Calculated properties

We ran r²SCAN on the (100) surface of YIrIn5 [P4/mmm] (a half-occupied layer of In termination above YIrIn2) and found that its tensile surface stress averaged over directions is 2.0 N/m.
We ran r²SCAN on Th(CO3)2 [C2/c] and found that its mean Bader charge (Th) is 2.97 e, its mean Bader charge (C) is 2.40 e and its mean Bader charge (O) is -1.30 e.